Simulation summary

Formula & Space group & Theory & Result \\
\hline
monoclinic WO2IBr & #9 & r2SCAN+rVV10 & convex hull distance ΔE_hull 0.0 meV atom⁻¹; cohesive energy (E_coh) 4.87 eV atom⁻¹; density 6.03 g/cc; formation enthalpy with spin-orbit coupling -1.448 eV atom⁻¹ \\
monoclinic Na2LiNpO4 & #10 & r2SCAN+U & convex hull distance ΔE_hull 24 meV atom⁻¹; density 5.86 g/cc \\
Ba2SrTeO6 & Fm-3m & r²SCAN & convex hull distance ΔE_hull 8 meV atom⁻¹; cohesive energy (E_coh) 5.07 eV atom⁻¹; density 6.11 g/cc; formation enthalpy with spin-orbit coupling -2.547 eV atom⁻¹ \\
rhombohedral Ag8TeBr6 & #148 & r2SCAN+rVV10 & convex hull distance ΔE_hull 42 meV atom⁻¹; cohesive energy (E_coh) 2.78 eV atom⁻¹; density 6.64 g/cc; formation enthalpy with spin-orbit coupling -0.320 eV atom⁻¹ \\